Simulation summary

compound & symmetry & theory & result & experiment \\
\hline
SnNi$_2$Ti$_2$Sb & R3m & r2SCAN+rVV10 & mass density 7.38 g/cm3; crystal binding energy relative to isolated atoms 4.91 eV atom⁻¹; electronic density of states at the Fermi level N(E$_F$) 0.56 per eV per atom & - \\
WSr$_2$BaO$_6$ & R3 & DFT-r2SCAN & mass density 6.38 g/cm3; energy relative to competing phases 19 meV per atom; crystal binding energy relative to isolated atoms 6.04 eV atom⁻¹ & - \\
RuThTe & F$\bar{4}$3m & DFT-r2SCAN & mass density 10.27 g/cm3; energy relative to competing phases 96 meV per atom; crystal binding energy relative to isolated atoms 5.67 eV atom⁻¹ & - \\
SrCaSi2N4 & Pc & DFT-r2SCAN & mass density 3.95 g/cm3; crystal binding energy relative to isolated atoms 5.42 eV atom⁻¹ & - \\
RbSi$_3$As$_3$ & Pmn2$_1$ & DFT-r2SCAN & mass density 3.50 g/cm3; crystal binding energy relative to isolated atoms 3.65 eV atom⁻¹ & - \\
CuBr2 & C2/m & DFT-r2SCAN & mass density 4.53 g/cm3; crystal binding energy relative to isolated atoms 2.63 eV atom⁻¹ & density 4.77 g/cm³ (monoclinic, 298 K), cohesive energy 2.27 eV per atom (heats of formation) \\
AgSr$_2$LiSb$_2$ & Pmmn & DFT-r2SCAN & mass density 5.21 g/cm3; energy relative to competing phases 3 meV per atom; crystal binding energy relative to isolated atoms 3.19 eV atom⁻¹ & - \\
ferroelectric CsH$_2$PO$_4$ & - & DFT-r2SCAN & mass density 3.25 g/cm3; energy relative to competing phases -16 meV per atom; crystal binding energy relative to isolated atoms 4.48 eV atom⁻¹ & CsH2PO4 (monoclinic, P21/m): density 3.2 g/cm³ \\
PtBa$_3$I$_4$ & P6$_3$/m & r2SCAN+rVV10 & mass density 5.93 g/cm3; energy relative to competing phases 66 meV per atom; crystal binding energy relative to isolated atoms 4.05 eV atom⁻¹ & - \\
MgTcP & P4/nmm & DFT-r2SCAN & mass density 5.26 g/cm3; energy relative to competing phases 85 meV per atom; crystal binding energy relative to isolated atoms 4.33 eV atom⁻¹; electronic density of states at the Fermi level N(E$_F$) 0.46 per eV per atom & - \\
Mn5ZrSi8O24 & P4/nbm & r2SCAN+U+rVV10 & mass density 3.99 g/cm3; energy relative to competing phases 23 meV per atom & - \\
Ba2MgF6 & P-3m1 & DFT-r2SCAN & mass density 5.34 g/cm3; energy relative to competing phases 7 meV per atom; crystal binding energy relative to isolated atoms 5.30 eV atom⁻¹ & - \\
Pb & Im$\bar{3}$m & DFT-r2SCAN & mass density 11.11 g/cm3; energy relative to competing phases 42 meV per atom; crystal binding energy relative to isolated atoms 2.78 eV atom⁻¹; electronic density of states at the Fermi level N(E$_F$) 0.58 per eV per atom & Pb (fcc, Fm-3m): cohesive energy 2.04 eV per atom; Pb (phase not stated): density 11.35 g/cm³ (293 K, compressed) \\
TaCsS$_3$ & Cmc2$_1$ & r2SCAN+rVV10 & mass density 4.94 g/cm3; energy relative to competing phases -41 meV per atom; crystal binding energy relative to isolated atoms 5.04 eV atom⁻¹ & - \\
TiO$_3$H$_2$ & Ima2 & r2SCAN+D4 & mass density 3.14 g/cm3; energy relative to competing phases 61 meV per atom & - \\
Au$_3$Ba$_2$P$_2$I & R$\bar{3}$m & DFT-PBE & mass density 7.59 g/cm3; energy relative to competing phases 18 meV per atom; crystal binding energy relative to isolated atoms 3.52 eV atom⁻¹ & - \\